{"compound": "SrGaSn", "space_group": "P6_3/mmc, hexagonal", "method": "DFT-r2SCAN", "constant-volume heat capacity (Cv, 50 K) [J/(mol K)]": 34.5, "constant-volume heat capacity (Cv, 100 K) [J/(mol K)]": 58.5, "constant-volume heat capacity (Cv, 200 K) [J/(mol K)]": 69.9, "constant-volume heat capacity (Cv, 298 K) [J/(mol K)]": 72.6, "constant-volume heat capacity (Cv, 600 K) [J/(mol K)]": 74.4, "constant-volume heat capacity (Cv, 1000 K) [J/(mol K)]": 74.7}
{"compound": "Bi2PuO4Te", "space_group": "P4/mmm, tetragonal", "method": "DFT-r2SCAN", "hull distance [meV atom⁻¹]": 26, "cohesive energy [eV atom⁻¹]": 4.59, "N(EF) [per eV per atom]": 0.28, "band-structure Sommerfeld coefficient γ_band [mJ/(mol K²)]": 5.28, "density [g/cm^3]": 9.99, "formation enthalpy with spin-orbit coupling [eV atom⁻¹]": -1.816}
{"compound": "Hf2TiPt4Sb4", "space_group": "I-42m, tetragonal", "method": "DFT-r2SCAN", "S_vib at 50 K [J/(mol K)]": 46, "S_vib at 100 K [J/(mol K)]": 147, "S_vib at 200 K [J/(mol K)]": 304, "S_vib at 298 K [J/(mol K)]": 406, "S_vib at 600 K [J/(mol K)]": 593, "S_vib at 1000 K [J/(mol K)]": 732}
{"compound": "Ca2GaSbSe5", "space_group": "Cmc21", "method": "r²SCAN+rVV10", "S_vib at 50 K [J/(mol K)]": 47.7, "S_vib at 100 K [J/(mol K)]": 135.9, "S_vib at 200 K [J/(mol K)]": 266.4, "S_vib at 298 K [J/(mol K)]": 350.1, "S_vib at 600 K [J/(mol K)]": 504.0, "S_vib at 1000 K [J/(mol K)]": 618.3}
{"compound": "CuAu3GaAl", "space_group": "P21/m", "method": "DFT-r2SCAN", "hull distance [meV atom⁻¹]": 59, "cohesive energy [eV atom⁻¹]": 3.62, "N(EF) [per eV per atom]": 0.24, "band-structure Sommerfeld coefficient γ_band [mJ/(mol K²)]": 3.42, "density [g/cm^3]": 12.89, "formation enthalpy with spin-orbit coupling [eV atom⁻¹]": -0.198}
{"compound": "ZrHfTiO", "space_group": "Immm, orthorhombic", "method": "PBEsol+DMFT", "Sommerfeld parameter γ [mJ/(mol K²)]": 5.544}
{"compound": "Na2Te", "space_group": "Fm-3m, cubic", "method": "r²SCAN+rVV10", "S_vib at 50 K [J/(mol K)]": 17.7, "S_vib at 100 K [J/(mol K)]": 48.6, "S_vib at 200 K [J/(mol K)]": 93.0, "S_vib at 298 K [J/(mol K)]": 121.5, "S_vib at 600 K [J/(mol K)]": 172.8, "S_vib at 1000 K [J/(mol K)]": 210.9}
{"compound": "CrAu5", "space_group": "Cmmm, orthorhombic", "method": "DFT-r2SCAN", "hull distance [meV atom⁻¹]": 10, "cohesive energy [eV atom⁻¹]": 3.49, "N(EF) [per eV per atom]": 0.25, "band-structure Sommerfeld coefficient γ_band [mJ/(mol K²)]": 3.48, "density [g/cm^3]": 16.69, "formation enthalpy with spin-orbit coupling [eV atom⁻¹]": -0.064}